DFT results

Compound	Space group	Theory	Magnetic moment [μB per formula unit]
Zn3Si2As6H4	Fdd2, no. 43	r²SCANh	0.00
FeRh2Se4	C2/m, no. 12	DFT-r2SCAN	0.00